GaAl2Zn3Ir6 (Cmmm) by r²SCAN → unit cell volume (24 atoms) 324.0 Å³
ScPS (P4/nmm) by r²SCAN → unit cell volume 99.84 Å³, number of formula units Z 2
Pd8W (I4/mmm) by r²SCAN → unit cell volume (Z = 2) 268.7 Å³
HgCd2Te3 (Cmc21) by GGA-PBEsol → unit cell volume 824.6 Å³, number of atoms in the cell 24
SnPdMgCu (F-43m) by PET-OMAD-S (machine-learned potential) → unit cell volume 256.3 Å³, number of formula units Z 4
SrCsSb (P4/nmm) by GGA-PBEsol → unit cell volume 278.1 Å³, number of formula units Z 2
AgMn4C2As (P-6m2) by vdW-DF-cx → unit cell volume 91.16 Å³, number of atoms in the cell 8, volume per atom 11.39 Å³
LaSr4 (R-3m) by r²SCAN+SOC → unit cell volume (hexagonal axes, 15 atoms) 755.7 Å³